Computed values

With r²SCAN, we obtain for tetragonal vanadium digermanide [I4/mcm, No. 140] a λ at the reflectance dip of 460 nm and a dip reflectance of 52 %. With r²SCAN, we obtain for TaVRuGa [F-43m] a λ at the reflectance dip of 410 nm and a dip reflectance of 53 %. Calculations on Fe2AlSi [P4/mmm] with r²SCAN yield a λ at the reflectance dip of 420 nm and a dip reflectance of 40 %. Calculations on YNiSn3 [I4mm] with r²SCAN yield a λ at the reflectance dip of 480 nm and a dip reflectance of 57 %. With r²SCAN, we obtain for tetragonal AlHfPtRu [I$\bar{4}$m2, No. 119] a λ at the reflectance dip of 440 nm and a dip reflectance of 43 %. Calculations on tetragonal GeNiRhZn [I$\bar{4}$m2, No. 119] with r²SCAN yield a λ at the reflectance dip of 560 nm and a dip reflectance of 48 %. Calculations on tetragonal CoGa$_{2}$MnRh$_{2}$Ti$_{2}$ [P$\bar{4}$m2, No. 115] with r²SCAN yield a λ at the reflectance dip of 690 nm and a dip reflectance of 47 %. With r²SCAN, we obtain for tetragonal AlMnNi$_{6}$ [P4/mmm, No. 123] a λ at the reflectance dip of 700 nm and a dip reflectance of 57 %. With r²SCAN, we obtain for orthorhombic CaGaPt [Pnma, No. 62] a λ at the reflectance dip of 460 nm and a dip reflectance of 39 %. With r²SCAN, we obtain for hexagonal Fe$_{3}$IrNb$_{2}$ [P6$_{3}$/mmc, No. 194] a λ at the reflectance dip of 420 nm and a dip reflectance of 54 %. Calculations on orthorhombic Bi$_{3}$LaMg$_{2}$ [Pmc2$_{1}$, No. 26] with r2SCAN+rVV10 yield a λ at the reflectance dip of 440 nm and a dip reflectance of 48 %. Calculations on C15 PrFe2 [Fd-3m] with r²SCAN yield a λ at the reflectance dip of 510 nm and a dip reflectance of 53 %. Calculations on orthorhombic AgAuSr$_{2}$ [Amm2, No. 38] with r²SCAN yield a λ at the reflectance dip of 520 nm and a dip reflectance of 47 %. Calculations on tetragonal CuIr$_{2}$Ta [I4/mmm, No. 139] with r²SCAN yield a λ at the reflectance dip of 540 nm and a dip reflectance of 45 %. With r²SCAN, we obtain for orthorhombic NiPTi [Pnma, No. 62] a λ at the reflectance dip of 460 nm and a dip reflectance of 45 %. Calculations on tetragonal AlPdSi$_{2}$Sr [I$\bar{4}$m2, No. 119] with r²SCAN yield a λ at the reflectance dip of 590 nm and a dip reflectance of 41 %.